First-principles data

At the DFT-r2SCAN level, ScMn3B2 (space group P6/mmm) shows a unit-cell volume (Z = 1) of 68.46 Å³ and a volume per atom of 11.41 Å³.
At the DFT-r2SCAN level, NiCuAl (space group P3m1, No. 156) shows a unit-cell volume of 70.20 Å³, a number of atoms in the cell of 6 and a volume per atom of 11.70 Å³.
At the r2SCAN+rVV10 level, RbGa6Ge (space group P-3m1) shows a unit-cell volume of 408.8 Å³ and a number of formula units Z of 2.
According to DFT-PBEsol, GePb₂ (space group I4̄m2, No. 119) has a unit-cell volume of 418.4 Å³ and a number of formula units Z of 4.
At the EAM (force field) level, L10 AuCu (space group P4/mmm, No. 123) shows a unit-cell volume (2 atoms) of 28.85 Å³.
According to DFT-r2SCAN, RhCu₉Al₈ (space group P2/c, No. 13) has a unit-cell volume of 461.9 Å³, a number of formula units Z of 2 and a volume per atom of 12.83 Å³.
At the DFT-r2SCAN level, Y₂NiAl (space group P4/mmm, No. 123) shows a unit-cell volume of 85.53 Å³, a number of atoms in the cell of 4 and a volume per atom of 21.38 Å³.
At the MACE-MPA-0 (machine-learned potential) level, Mg₂Hf₂ZrTiO₁₀ (space group Cm, No. 8) shows a unit-cell volume of 423.0 Å³ and a number of formula units Z of 2.
According to r2SCAN+U, Al7W8ReO32 (space group P1) has a unit-cell volume of 487.7 Å³ and a number of atoms in the cell of 48.
According to DFT-PBE, Tb₂CrSi₃ (space group P6₃/mmc, No. 194) has a unit-cell volume of 463.2 Å³ and a number of formula units Z of 4.
At the DFT-PBEsol level, HfNbO₄ (space group P4̄m2, No. 115) shows a unit-cell volume (Z = 1) of 63.22 Å³.
According to RPBE, hexagonal LaCl₃ has a unit-cell volume of 230.0 Å³ and a number of formula units Z of 2.
According to DFT (LDA), LiSrP (space group P6̄m2, No. 187) has a unit-cell volume (Z = 1) of 63.31 Å³ and a volume per atom of 21.10 Å³.
At the DFT-r2SCAN level, SrAg2AlSe4 (space group I222) shows a unit-cell volume (16 atoms) of 395.4 Å³.
At the MACE-MPA-0+D3(BJ) (machine-learned potential) level, diopside (CaMgSi2O6) (space group C2/c) shows a unit-cell volume of 443.7 Å³ and a number of formula units Z of 4.
At the DFT-HSE06 level, Cs₂Ag₂TiS₄ (space group P4₂/mcm, No. 132) shows a unit-cell volume (18 atoms) of 515.7 Å³.
At the DFT-PBEsol level, TiNiSi₄ (space group R3̄m, No. 166) shows a unit-cell volume (hexagonal axes) of 260.1 Å³ and a number of atoms in the cell of 18.
According to DFT-PBE, VFe₂NiP₂ (space group Pmc2₁, No. 26) has a unit-cell volume (12 atoms) of 142.2 Å³.
According to PET-OMAD-S (machine-learned potential), Ag2AlGaSe4 (space group Pc) has a unit-cell volume of 387.6 Å³ and a number of formula units Z of 2.
At the PET-OMat-S (machine-learned potential) level, B82 Ni₂In shows a unit-cell volume of 84.05 Å³ and a number of atoms in the cell of 6.
According to HSEsol, double perovskite Ca₃TeO₆ has a unit-cell volume (20 atoms) of 252.8 Å³.
At the DFT-HSE06 level, Ag5Tl3 (space group C2/m) (remark: doubtful: the cells may differ in a second way, such as a distortion that only some of them made, so their differences needn't come from the stated change) shows a unit-cell volume (16 atoms) of 342.0 Å³ and a volume per atom of 21.37 Å³.
At the r2SCAN+U+rVV10 level, cryolite-type Na₃MnF₆ shows a unit-cell volume (20 atoms) of 243.0 Å³.
According to r2SCAN+U, TaNbV₂O₆ (space group R3, No. 146) has a unit-cell volume (hexagonal axes) of 339.0 Å³ and a number of formula units Z of 3.
According to r2SCAN+rVV10, CoAsTe (space group Pmn2₁, No. 31) has a unit-cell volume of 109.3 Å³ and a number of formula units Z of 2.
At the DFT-PBE level, WTiSi₂ (space group Pmc2₁, No. 26) shows a unit-cell volume (8 atoms) of 116.2 Å³ and a volume per atom of 14.53 Å³.
According to optB86b-vdW, B2 RhGa has a unit-cell volume (2 atoms) of 27.35 Å³.
According to r2SCAN+rVV10, glaserite-type Rb₃LuV₂O₈ has a unit-cell volume (Z = 1) of 234.6 Å³.
According to DFT-r2SCAN, Na₃ScF₆ (space group P2₁/c, No. 14) has a unit-cell volume (20 atoms) of 257.8 Å³ and a volume per atom of 12.89 Å³.
At the DFT-PBE level, CsFe₂O₃F (space group P6₃22, No. 182) shows a unit-cell volume of 276.9 Å³ and a number of atoms in the cell of 14.
At the r2SCAN+rVV10 level, RbNaTl₂I₄ (space group P2/m, No. 10) shows a unit-cell volume of 333.7 Å³ and a number of formula units Z of 1.
At the r2SCAN+rVV10 level, TiSeTe (space group P3̄m1, No. 164) shows a unit-cell volume of 147.7 Å³ and a number of atoms in the cell of 6.